CsGeSb [P3m1] was studied in WC, where its cell volume V equals 105.2 Å³ and its number of atoms in the cell equals 3.
Within r2SCAN+rVV10, MgNi4Sb [#216] is found to have a cell volume V of 312.2 Å³ and a number of atoms in the cell of 24.